Compound & Space group & Method & Remark & Bulk over shear modulus & Longitudinal sound speed [km/s] & Transverse sound speed [km/s] & Mean sound speed [km/s] & Debye temperature [K] & Minimum lattice thermal conductivity [W/(m K)] \\
\hline
Pd3PtIn4 & R3 & r²SCAN & metallic, and in good metals electrons carry most of the heat & 3.49 & 4.02 & 1.83 & 2.06 & 235 & 0.62 \\
ordered Ni7Ga0.5Al0.5 & #123 & r²SCAN & metallic, and in good metals electrons carry most of the heat & 2.12 & 6.21 & 3.34 & 3.73 & 503 & 1.5 \\
FeRu4Sc3 & #123 & r²SCAN & metallic, and in good metals electrons carry most of the heat & 2.31 & 5.69 & 2.98 & 3.33 & 398 & 1.0 \\
Ba2N2Ni & #139 & r²SCAN & - & 2.45 & 4.22 & 2.17 & 2.43 & 261 & 0.62 \\
Ag2FeSnSe4 & Pmn21 & r2SCAN+rVV10 & - & 4.15 & 3.52 & 1.50 & 1.70 & 171 & 0.42 \\
Ag2SnSeS2 & Cmc21 & r2SCAN+rVV10 & - & 5.07 & 3.58 & 1.41 & 1.60 & 163 & 0.42 \\
fluckite (CaMn(HAsO4)2·2H2O) & - & r2SCAN+U+rVV10 & - & 2.17 & 5.06 & 2.70 & 3.02 & 407 & 1.2 \\
Be22Mo & #227 & r²SCAN & metallic, and in good metals electrons carry most of the heat & 0.84 & 11.7 & 7.95 & 8.67 & 1271 & 3.7 \\
Ti4GeSe8 & R-3m & r²SCAN & metallic, and in good metals electrons carry most of the heat & 1.30 & 4.12 & 2.54 & 2.80 & 294 & 0.64 \\